{"formula": "Sr3AsN", "sg": "Pm-3m", "xc": "r²SCAN+rVV10", "volume of the conventional unit cell (Z = 1) [Å³]": 129.9}
{"formula": "monoclinic Ba2Fe2O5 (dibarium ferrite)", "sg": "C2/c, #15", "xc": "r²SCAN+U", "volume of the conventional unit cell [Å³]": 584.3, "number of formula units Z": 4, "volume per atom [Å³]": 16.23}
{"formula": "delta-gallium(II) selenide", "xc": "CHGNet 0.3.0+D3(BJ) (machine-learned potential)", "volume of the conventional unit cell (16 atoms) [Å³]": 381.3}
{"formula": "orthorhombic Zr2Sn", "sg": "Pnma, #62", "xc": "PBEsol", "volume of the conventional unit cell [Å³]": 259.7, "number of atoms in the cell": 12, "volume per atom [Å³]": 21.64}
{"formula": "rhombohedral InGaS2", "sg": "R3m, #160", "xc": "PBE+D3(BJ)", "volume of the conventional unit cell (hexagonal axes) [Å³]": 283.6, "number of formula units Z": 3}
{"formula": "hexagonal Y3N2Te", "sg": "P6_3/mmc, #194", "xc": "r2SCAN", "volume of the conventional unit cell (12 atoms) [Å³]": 224.4, "volume per atom [Å³]": 18.70}
{"formula": "tetragonal AlGaP2", "sg": "P-4m2, #115", "xc": "revPBE", "volume of the conventional unit cell (4 atoms) [Å³]": 85.83}
{"formula": "NaNO2", "sg": "C2", "xc": "GAM", "volume of the conventional unit cell [Å³]": 111.8, "number of atoms in the cell": 8}
{"formula": "cubic Cd4Se3S", "sg": "P-43m, #215", "xc": "PBEsol+D3(BJ)", "volume of the conventional unit cell [Å³]": 210.4, "number of formula units Z": 1, "volume per atom [Å³]": 26.30}
{"formula": "tetragonal In2AlSb3", "sg": "I-4m2, #119", "xc": "PET-OMAD-S (machine-learned potential)", "volume of the conventional unit cell [Å³]": 391.5, "number of formula units Z": 2}
{"formula": "NaAg2BiBr4Cl2", "sg": "P1", "xc": "PET-OMat-S (machine-learned potential)", "volume of the conventional unit cell [Å³]": 302.8, "number of formula units Z": 1}
{"formula": "monoclinic AlIn5P6", "sg": "Cm, #8", "xc": "SevenNet-l3i5 (machine-learned potential)", "volume of the conventional unit cell [Å³]": 612.2, "number of atoms in the cell": 24, "volume per atom [Å³]": 25.51}
{"formula": "tetragonal Rb2CaSnTe4", "sg": "I-42m, #121", "xc": "r²SCAN+rVV10", "volume of the conventional unit cell (16 atoms) [Å³]": 597.4, "volume per atom [Å³]": 37.34}
{"formula": "hexagonal AuBi", "sg": "P6_3/mmc, #194", "xc": "r²SCAN+rVV10", "volume of the conventional unit cell (4 atoms) [Å³]": 100.8}
{"formula": "K2MnF6", "sg": "Fm-3m", "xc": "r2SCAN", "volume of the conventional unit cell [Å³]": 531.0, "number of formula units Z": 4}
{"formula": "K2NiAs2", "sg": "Immm", "xc": "PBE", "volume of the conventional unit cell [Å³]": 275.0, "number of atoms in the cell": 10}
{"formula": "In2GaAlP4", "sg": "Amm2", "xc": "LDA", "volume of the conventional unit cell [Å³]": 355.9, "number of atoms in the cell": 16}
{"formula": "orthorhombic VNi3", "sg": "Pmmn, #59", "xc": "PBEsol", "volume of the conventional unit cell [Å³]": 86.13, "number of formula units Z": 2}
{"formula": "orthorhombic InGa2Al3N6", "sg": "Amm2, #38", "xc": "PET-OMat-S (machine-learned potential)", "volume of the conventional unit cell [Å³]": 274.4, "number of atoms in the cell": 24, "volume per atom [Å³]": 11.43}
{"formula": "monoclinic CoAgCu", "sg": "C2/m, #12", "xc": "PBEsol", "volume of the conventional unit cell (Z = 4) [Å³]": 154.8}
{"formula": "HfInSe", "sg": "P4/nmm", "xc": "HSEsol+SOC", "volume of the conventional unit cell [Å³]": 124.0, "number of atoms in the cell": 6}
{"formula": "TiNbN2", "sg": "Pmm2", "xc": "r2SCAN", "volume of the conventional unit cell (Z = 1) [Å³]": 41.28, "volume per atom [Å³]": 10.32}
{"formula": "HfCoH3", "sg": "Cmcm", "xc": "PBE", "volume of the conventional unit cell [Å³]": 155.0, "number of formula units Z": 4, "volume per atom [Å³]": 7.750}
{"formula": "rhombohedral Ba2SeTe", "sg": "R-3m, #166", "xc": "PET-OMat-S (machine-learned potential)", "volume of the conventional unit cell (hexagonal axes) [Å³]": 489.8, "number of atoms in the cell": 12}